Computed values

formula; space group; theory; remark; result
CuGaSe4Sn; No. 82; r2SCAN+rVV10; -; "C11 61.6 GPa; C12 31.8 GPa; C13 33.0 GPa; C33 64.5 GPa; C44 32.3 GPa; C66 35.8 GPa"
ordered Hf0.8Ti0.2Rh; No. 123; r²SCAN; elastically unstable; "C11 185 GPa; C12 210 GPa; C13 172 GPa; C33 251 GPa; C44 55.0 GPa; C66 53.5 GPa"
GeHoRh; No. 62; r²SCAN; -; "C11 208 GPa; C12 73.5 GPa; C13 93.1 GPa; C22 220 GPa; C23 121 GPa; C33 187 GPa"
Cu5Mg2Ni; No. 123; r²SCAN; -; "C11 144 GPa; C12 101 GPa; C13 107 GPa; C33 145 GPa; C44 77.7 GPa; C66 73.3 GPa"